DFT results

At the r2SCAN+U level, MoAgF6 (space group P-1) shows a silver electric field gradient (Vzz) of -3.25 ×10²¹ V/m², a η of the EFG at Ag of 0.35, a molybdenum electric field gradient (Vzz) of 15.9 ×10²¹ V/m², a η of the EFG at Mo of 0.19, an unsigned quadrupole coupling constant (QCC) of Mo of 8.46 MHz and a highest-frequency Mo NQR line of 2.52 MHz.
According to r2SCAN+rVV10, Ga2Mg3Se6 (space group R3) has a magnesium electric field gradient (Vzz) of -1.28 ×10²¹ V/m², a η of the EFG at Mg of 0.20, an unsigned quadrupole coupling constant (QCC) of Mg of 6.15 MHz and a highest-frequency Mg NQR line of 1.83 MHz.
According to DFT-r2SCAN, CoFeSrSi2 (space group I-4m2) has a V/N of 17.0 Å3/atom.
According to DFT-r2SCAN, Mn2MgS4 (space group P2/m) has a C44 of 40.9 GPa, a C55 of 23.4 GPa, a C66 of 42.1 GPa, a C15 of 1.1 GPa, a C25 of 1.9 GPa and a C35 of 7.0 GPa.
According to r2SCAN with HSE06 band edges, an oxygen vacancy in scheelite-type barium molybdate (space group I4_1/a) (remark: further charges may be stable) has a ZPL (h⁺ capture at q = 0) of 3.54 eV, a reorganization energy for hole capture by the q = 0 defect of 0.90 eV, an Eem (radiative h⁺ capture, initial charge 0) of 2.63 eV and a photoluminescence linewidth at 300 K for recombination of a valence-band hole with the defect in charge state 0 of 0.57 eV.
According to G0W0+BSE, PdPbF6 (space group R-3) has an EX (lowest bright state) of 4.557 eV and a n(589 nm) with excitonic effects of 1.843.
At the r2SCAN+rVV10 level, the 121Sb Mössbauer parameters of Y2LaSb3 (space group Immm) shows a mean IS (vs. InSb) of 1.31 mm/s.
At the r2SCAN+rVV10 level, BaAlON (space group Pbca) shows a V/N of 15.2 Å3/atom.
According to DFT-r2SCAN, the Ba_Nb + Nb_Ba antisite pair in barium metaniobate (BaNb2O6) (space group Pbam) (charge: 0) (remark: ends as another defect, in which an exchanged atom lies far from the site that it was given) has an energy cost of swapping two nearby atoms of 5.51 eV.
According to HSE06+D3, AuSe2 (space group P2_1/m) has a four-phonon scattering fraction for heat-carrying phonons at 300 K (BTE, HSE06) of 15.4 %, a cutoff MFP giving half of the total lattice thermal conductivity at 300 K by the BTE with the HSE06 hybrid functional of 30.3 nm and a κL enhancement of the isotopically pure crystal over natural abundance at 300 K in HSE06 of 1.4 %.
At the DFT-r2SCAN level, Al2Ca5As6 (space group Pbam) shows a closest Al–As contact distance of 2.45 Å, an As–As nearest-neighbor distance of 2.50 Å and a closest Ca–As contact distance of 2.97 Å.
At the DFT-HSE06 level, Al2LuLaO6 (space group P4/mmm) shows a calculated bandgap energy of 4.73 eV.
According to r2SCAN shifted to the HSE06 gap, In2ZnPbO6 (space group R3) has a static index of refraction (electronic only) of 2.17, a high-frequency dielectric constant of 4.71, an index of refraction n for 589 nm light of 2.32, a long-wavelength Δn of 0.049, an optical birefringence at 589 nm of 0.038 and a direct absorption onset at α = 1 μm⁻¹ of 2.42 eV.
According to r2SCAN+rVV10, elpasolite EuLiCs2Cl6 has a magnetic moment per atom of 0.60 Bohr magnetons per atom.
According to DFT-r2SCAN, FrLiAmO3 (space group Cmcm) has an Am spin moment magnitude (with SOC) of 4.56 μB and a net spin moment with SOC of 4.84 μB per formula unit.
According to r2SCAN+rVV10, C9H10BrNO (space group Cc) has a formation energy relative to the convex hull of 261 meV/atom, an E_coh of 4.74 eV atom⁻¹ and a theoretical density of 1.70 g cm⁻³.
According to r2SCAN+rVV10, the Ir(111)/TiO2(001) (brookite type) interface has an equilibrium interfacial distance d0 of 2.07 Å.
At the DFT-HSE06 level, MgHgS2 (space group Cm) shows a calculated bandgap energy of 2.05 eV.
At the DFT-r2SCAN level, NbTi4N4 (space group I4/m) shows a shear modulus of 154 GPa, a Young's modulus of 388 GPa, a Poisson's coefficient ν of 0.26, a theoretical density of 5.89 g cm⁻³, a bulk modulus B of 264 GPa and a universal anisotropy of 0.12.
According to DFT-r2SCAN, Cu2ZnSiSeS3 (space group Cm) (at 600 K) has a lattice component of thermal conductivity (κl) of 3.0 W/(m·K), a lattice contribution to thermal conductivity in the isotopically pure limit of 3.0 W/(m·K), a lattice thermal conductivity of a polycrystal with 100 nm grains of 1.7 W/(m·K), a lattice heat diffusivity of 1.4 mm²/s, an isochoric heat capacity Cv of 2.15 MJ/(m³ K) and an anharmonic phonon line width in % of frequency (heat-capacity-weighted average) of 5.8.
At the DFT-r2SCAN level, Al3Cu3Ni2 (space group P-62m) shows a ρλ along the worst axis of 13.0 ×10⁻¹⁶ Ω m².
According to DFT-PBEsol, Si7Ge2Sn5 (space group R3m) (at a pressure of 3 GPa) has a V/N of 24.2 Å3/atom.
According to DFT-r2SCAN, Ti3P-type Nb3Si (space group P4_2/n) has a C11 of 272 GPa, a C12 of 179 GPa, a C13 of 131 GPa, a C33 of 290 GPa, a C44 of 86.5 GPa and a C66 of 95.8 GPa.
According to r2SCAN+rVV10, P-3m1 Ta2C(10-10) on Cm B4C(010) (remark: this method failed a lab check: work of separation) has an interfacial work of separation of 4.89 J m-2.